Computed values

[r²SCAN+rVV10] MoRu2Ni [P-6m2]: conventional cell volume (Z = 1) = 53.27 Å³, volume per atom = 13.32 Å³
[PBEsol] Ag6Ni [I4/mmm]: conventional cell volume (Z = 2) = 220.0 Å³
[PBE] Ni: conventional cell volume (4 atoms) = 43.52 Å³
[r²SCAN+rVV10] SeTi [P-6m2]: conventional cell volume (Z = 1) = 34.01 Å³
[SevenNet-0 (machine-learned potential)] FeS3Sc [Pm-3m]: conventional cell volume (Z = 1) = 81.64 Å³
[LDA] Ag2Li2SSe [Pm]: conventional cell volume = 105.7 Å³, number of formula units Z = 1
[r²SCAN+rVV10] HgCd2Te3 [Cc]: conventional cell volume (Z = 4) = 831.4 Å³
[LAK] AsLiSe2 [R3m]: conventional cell volume (hexagonal axes, 12 atoms) = 272.8 Å³
[r²SCAN] BLaNPt [P4/nmm]: conventional cell volume (Z = 2) = 115.8 Å³, volume per atom = 14.48 Å³
[HSE06] GeMgNa2S4 [I-42m]: conventional cell volume (Z = 2) = 332.1 Å³
[r²SCAN] α-ClCs [Pm-3m]: conventional cell volume (2 atoms) = 70.98 Å³
[PET-OMat-S (machine-learned potential)] HgMg2Se2Te2Zn [Pmm2]: conventional cell volume = 241.8 Å³, number of atoms in the cell = 8